{"formula": "Mg-Pd-Zn compound Mg4Pd3Zn", "sg": "#123", "xc": "DFT (r2SCAN)", "rigidity modulus [GPa]": 35.0, "Young's modulus of elasticity [GPa]": 92.7, "Poisson's ratio (μ)": 0.32, "calculated density [g/cm3]": 6.22, "inverse volume compressibility [GPa]": 87.5, "Ranganathan–Ostoja-Starzewski anisotropy index": 3.7}
{"formula": "PtAs", "sg": "P-3m1", "xc": "DFT-PBEsol", "rigidity modulus [GPa]": 30, "Young's modulus of elasticity [GPa]": 84}
{"formula": "Ba2SrIn2As4", "sg": "C2/m", "xc": "r2SCAN+rVV10", "rigidity modulus [GPa]": 23.0, "Young's modulus of elasticity [GPa]": 58.4, "Poisson's ratio (μ)": 0.27, "calculated density [g/cm3]": 5.51, "inverse volume compressibility [GPa]": 41.7, "Ranganathan–Ostoja-Starzewski anisotropy index": 0.46}
{"formula": "LaCoSbO", "sg": "P4/nmm", "xc": "DFT (r2SCAN)", "rigidity modulus [GPa]": 41, "Young's modulus of elasticity [GPa]": 105}
{"formula": "Sc6InAl", "sg": "P4/mmm", "xc": "DFT (r2SCAN)", "rigidity modulus [GPa]": 44.0, "Young's modulus of elasticity [GPa]": 108, "Poisson's ratio (μ)": 0.23, "calculated density [g/cm3]": 3.79, "inverse volume compressibility [GPa]": 66.1, "Ranganathan–Ostoja-Starzewski anisotropy index": 0.20}
{"formula": "tantalum molybdenum carbide (TaMo2C3)", "sg": "#194", "xc": "DFT (r2SCAN)", "rigidity modulus [GPa]": 221, "Young's modulus of elasticity [GPa]": 547}
{"formula": "LiGa2AsTe2", "sg": "I-4m2", "xc": "r2SCAN+rVV10", "rigidity modulus [GPa]": 19, "Young's modulus of elasticity [GPa]": 50}
{"formula": "GdSiBO5", "sg": "#14", "xc": "DFT (r2SCAN)", "rigidity modulus [GPa]": 84, "Young's modulus of elasticity [GPa]": 213}
{"formula": "tungsten oxide (W3O8)", "sg": "#65", "xc": "r2SCAN+U", "rigidity modulus [GPa]": 150, "Young's modulus of elasticity [GPa]": 384, "Poisson's ratio (μ)": 0.28, "calculated density [g/cm3]": 8.92, "inverse volume compressibility [GPa]": 287, "Ranganathan–Ostoja-Starzewski anisotropy index": 2.1}
{"formula": "Sr2Ir4ZnGa3", "sg": "P-4m2", "xc": "DFT (r2SCAN)", "rigidity modulus [GPa]": 41.5, "Young's modulus of elasticity [GPa]": 112, "Poisson's ratio (μ)": 0.35, "calculated density [g/cm3]": 10.7, "inverse volume compressibility [GPa]": 122, "Ranganathan–Ostoja-Starzewski anisotropy index": 0.34}
{"formula": "C8H6BrNS2", "sg": "#4", "xc": "r2SCAN+rVV10", "rigidity modulus [GPa]": 4.9, "Young's modulus of elasticity [GPa]": 12.9, "Poisson's ratio (μ)": 0.33, "calculated density [g/cm3]": 1.98, "inverse volume compressibility [GPa]": 12.2, "Ranganathan–Ostoja-Starzewski anisotropy index": 3.6}
{"formula": "nickel chromium sulfide (Ni3CrS4)", "sg": "#215", "xc": "DFT (r2SCAN)", "rigidity modulus [GPa]": 23.8, "Young's modulus of elasticity [GPa]": 62.9, "Poisson's ratio (μ)": 0.32, "calculated density [g/cm3]": 4.27, "inverse volume compressibility [GPa]": 59.4, "Ranganathan–Ostoja-Starzewski anisotropy index": 1.5}
{"formula": "Cu6I5Br", "sg": "#156", "xc": "r2SCAN+rVV10", "rigidity modulus [GPa]": 12, "Young's modulus of elasticity [GPa]": 30}
{"formula": "cesium barium lead fluoride (Cs2BaPbF6)", "sg": "#14", "xc": "r2SCAN+rVV10", "rigidity modulus [GPa]": 10.9, "Young's modulus of elasticity [GPa]": 30.1}
{"formula": "Sr-Ag compound SrAg5", "sg": "#191", "xc": "DFT (r2SCAN)", "rigidity modulus [GPa]": 23.9, "Young's modulus of elasticity [GPa]": 64.3, "Poisson's ratio (μ)": 0.35, "calculated density [g/cm3]": 8.02, "inverse volume compressibility [GPa]": 69.4, "Ranganathan–Ostoja-Starzewski anisotropy index": 0.13, "lab value": "density = 8.16 g/cm³ (hexagonal)"}
{"formula": "Ca-Rh-Ga compound Ca2Rh3Ga", "sg": "#166", "xc": "DFT (r2SCAN)", "rigidity modulus [GPa]": 48.3, "Young's modulus of elasticity [GPa]": 127, "Poisson's ratio (μ)": 0.32, "calculated density [g/cm3]": 7.18, "inverse volume compressibility [GPa]": 119, "Ranganathan–Ostoja-Starzewski anisotropy index": 0.39}